Calculated properties

With r²SCAN, we obtain for orthorhombic Y3ZnC [Pnma] a L* value of 74, an a* coordinate in CIELAB color space of -2, a CIE b* of 3 and a CIELAB chroma C* of 3.

With r²SCAN+rVV10, we obtain for tetragonal KEuCu2Te4 [P4mm] a net spin moment of 0.85 μ_B/atom.

With r²SCANh, we obtain for rhombohedral InAl4AsSb4 [R3m] a theoretical minimum vertical band gap of 1.287 eV.

With HSE06, with r²SCAN's spin-orbit correction, we obtain for Y16O21N2 [P1] (wavelength: 266, thickness: 1000, diameter: 30, bias: 2, gap: HSE06, bands: semilocal) a theoretical absorber energy bandgap (E_g) in the photodiode of 3.16 eV.